## monoclinic ZrHfMg2 in P21/m
DFT (r2SCAN) results
energy above the ground-state hull: 57 meV/atom
cohesive energy Ec: 3.83 eV/atom
DOS at EF: 0.71 per eV per atom
Sommerfeld constant without mass enhancement: 6.68 mJ/(mol K²)
crystallographic density Dx: 5.70 g cm⁻³
formation energy with SOC: 0.040 eV/atom

## cubic ZnCoFeV in F-43m
DFT (r2SCAN) results
energy above the ground-state hull: 110 meV/atom
cohesive energy Ec: 3.94 eV/atom
DOS at EF: 0.40 per eV per atom
Sommerfeld constant without mass enhancement: 3.76 mJ/(mol K²)
crystallographic density Dx: 8.07 g cm⁻³

## Sc2GaVO6 in R3
r2SCAN+U results
S_vib(50 K): 5 J/(mol K)
S_vib(100 K): 29 J/(mol K)
S_vib(200 K): 101 J/(mol K)
S_vib(298 K): 168 J/(mol K)
S_vib(600 K): 318 J/(mol K)
S_vib(1000 K): 440 J/(mol K)

## MnPd4Pt in Cmmm
DFT (r2SCAN) results
energy above the ground-state hull: 0.0 meV/atom
cohesive energy Ec: 4.51 eV/atom
DOS at EF: 0.64 per eV per atom
Sommerfeld constant without mass enhancement: 9.06 mJ/(mol K²)
crystallographic density Dx: 12.54 g cm⁻³
formation energy with SOC: -0.288 eV/atom